DFT results

Calculations on Bi2Ni4ZrHf2Sb2 in I-42m with r2SCAN with spin–orbit coupling (remark: The undoped crystal's own electrons and holes change the coefficient by 10 μV/K or more up to 10¹⁸ per cm³ at 600 K and up to 10¹⁹ at 900 K, and the second set's often at heavier doping and lower temperature too. Those values, of which some even have their sign reversed, hang on the gap, and on giving electrons and holes the same relaxation time. HSE06 gives these bands a gap of 0.61 eV) yield a undoped conductivity over relaxation time (a, 300 K) of 4.8e-05 ×10¹⁸ per Ω m s, a undoped conductivity over relaxation time (a, 600 K) of 0.037 ×10¹⁸ per Ω m s, a undoped conductivity over relaxation time (a, 900 K) of 0.43 ×10¹⁸ per Ω m s, a undoped conductivity over relaxation time (c, 300 K) of 2.2e-05 ×10¹⁸ per Ω m s, a undoped conductivity over relaxation time (c, 600 K) of 0.021 ×10¹⁸ per Ω m s and a undoped conductivity over relaxation time (c, 900 K) of 0.30 ×10¹⁸ per Ω m s. With r2SCAN+U, we obtain for CuFeRu2O6 in C2/m a formation energy of -1.3 eV/atom. With DFT-r2SCAN, we obtain for Ni3Tb2B6 in Cmmm a formation energy of -0.6 eV/atom. With DFT-r2SCAN, we obtain for Pd2CoNiTe6 in R3 a magnetisation of 0.077 T and a spin polarisation at Fermi level of -8 %. With DFT-r2SCAN, we obtain for Al4FeMn in P4/mmm a formation energy of -0.2 eV/atom. With DFT-r2SCAN, we obtain for Au2CuF12 in C2/c an electron mass (at 16° from a) of 2.4 m_e, an electron mass (along b) of 6.3 m_e and an electron mass (at 16° from the normal to the ab plane) of 28 m_e. Calculations on Fe4Zr3As4 in Pm with DFT-r2SCAN yield an elastic constant (C46) of -3.1 GPa. With DFT-r2SCAN, we obtain for BaCu3Ge2 in C2/m a colour CIELAB (L*) of 76, a colour CIELAB (a*) of 1, a colour CIELAB (b*) of 6 and a colour CIELAB (C*) of 6. Calculations on ZnMg4S3Se2 in R3m (under biaxial strain of +1% in the (0001) plane, other dimensions fixed) with DFT-PBEsol yield a lowest optical phonon at the zone centre (negative if imaginary) of 35.50 cm⁻¹, a mean electronic relative permittivity of 4.838, a long-wavelength refractive index (mean over directions) of 2.200 and a birefringence (extraordinary less ordinary index) of -0.058. Calculations on potassium disulfate in C2/c with DFT-r2SCAN yield a static dielectric constant of 6. Calculations on ReNCl4 in I4 with r2SCAN+rVV10 yield a volume of 23 Å³/atom. Calculations on holes in aragonite-type praseodymium orthoborate with r2SCAN with spin–orbit coupling yield a highest power factor over relaxation time (300 K) of 15 ×10¹⁰ W/(m K² s), a highest power factor over relaxation time (600 K) of 32 ×10¹⁰ W/(m K² s) and a highest power factor over relaxation time (900 K) of 43 ×10¹⁰ W/(m K² s). Calculations on Ba3Lu4O9 in R32 (-1% biaxial strain in the (0001) plane) with DFT-PBEsol yield a lowest optical phonon at the zone centre (negative if imaginary) of 10.17 cm⁻¹, a mean electronic relative permittivity of 4.442, a long-wavelength refractive index (mean over directions) of 2.108 and a birefringence (extraordinary less ordinary index) of 0.058. With DFT-r2SCAN, we obtain for TaAsO4 in Pna21 a volume of 13 Å³/atom. Calculations on ScMo2Re2C4 in P-3m1 with DFT-r2SCAN yield a formation energy of -0.3 eV/atom. Calculations on a (111)-oriented Ba3SiI2 surface in Fddd (Ba-terminated, with I beneath) with r2SCAN+rVV10 yield a tensile surface stress averaged over directions of -0.1 N/m. Calculations on Ca2ScNbO6 in P21/c with DFT-r2SCAN yield a bulk modulus of 166 GPa. Calculations on ErCl3O12 in P63/m with DFT-r2SCAN yield a field gradient Vzz (Cl) of -3.32 ×10²¹ V/m², a field gradient's asymmetry (Cl) of 0.21, a quadrupole coupling size (Cl) of 6.57 MHz and a highest NQR line (Cl) of 3.31 MHz. Calculations on BaCu2Ge2O7 in Pnma with r2SCAN+U yield a quadrupole coupling size (Cu) of 43.0 MHz, a highest NQR line (Cu) of 21.8 MHz, a field gradient Vzz (Ge) of 7.95 ×10²¹ V/m², a field gradient's asymmetry (Ge) of 0.71, a quadrupole coupling size (Ge) of 37.7 MHz and a highest NQR line (Ge) of 6.02 MHz. Calculations on B3 beryllium selenide (temperature: 300, mass of: Be, mass: 22.2) with Boltzmann equation in r2SCAN, with Be's mass set to 22.2 yield a mean lattice thermal conductivity at 300 K by the Boltzmann equation in r2SCAN, with one element's mass changed of 67.32 W/(m K), a lattice thermal conductivity in its best direction at 300 K by the Boltzmann equation in r2SCAN, with one element's mass changed of 67.32 W/(m K), a lattice thermal conductivity in its worst direction at 300 K by the Boltzmann equation in r2SCAN, with one element's mass changed of 67.32 W/(m K), a ratio of the best direction's lattice thermal conductivity to the worst's at 300 K by the Boltzmann equation in r2SCAN, with one element's mass changed of 1.00, a mean lattice thermal conductivity with one isotope of each element at 300 K by the Boltzmann equation in r2SCAN, with one element's mass changed of 79.72 W/(m K) and a mean width of the phonons, as a share of their frequency, at 300 K by the Boltzmann equation in r2SCAN, with one element's mass changed of 0.37 %. Calculations on RhMoTiHf in F-43m with DFT-r2SCAN yield a formation energy of -0.5 eV/atom. Calculations on Sr6SnPbNF in F-43m with DFT (LDA) yield a lowest optical phonon at the zone centre (negative if imaginary) of 20.16 cm⁻¹. Calculations on Zn9Pd6Ca2 in P6/mmm with DFT-r2SCAN yield a unscreened plasma energy of free electrons of 4.94 eV, a least unscreened plasma energy over polarisations of 3.72 eV, a lowest plasmon of 7.05 eV, a plasmonic quality −ε1/ε2 at 633 nm of 0.88, a sunlight absorbed by an opaque piece of 34 % and a daylight through a 10 nm film of 35 %. Calculations on a sulfur-on-tellurium substitution in V3Te2 in I4/mmm (substitution level 1/10) with MACE-MPA-0 (machine-learned potential) (remark: doubtful: it includes the strain energy of another functional's geometry) yield a substitution energy of -1.1 eV.